DFT results

| Compound | Space group | Theory | Result |
|---|---|---|---|
| Fe9O16Sr3 | Cm, monoclinic | DFT-r2SCAN | largest local moment 3.84 μB; J_s 0.45 T; FM stabilisation energy against the most favourable competing order -128.2 meV per magnetic atom |
| MnRh4Sb2Sc | R-3m, rhombohedral | DFT-r2SCAN | largest local moment 3.94 μB; J_s 0.00 T; abs(P(E_F)) 0.0 %; FM stabilisation energy against the most favourable competing order -5 meV per magnetic atom |
| Gd4N2SSe2 | C2/m, monoclinic | r2SCAN+rVV10 | largest local moment 6.84 μB; J_s 0.00 T; FM stabilisation energy against the most favourable competing order -5 meV per magnetic atom |
| SbVZr | P-3m1, trigonal | DFT-r2SCAN | largest local moment 2.21 μB; J_s 0.00 T; abs(P(E_F)) 0.0 %; FM stabilisation energy against the most favourable competing order -27 meV per magnetic atom |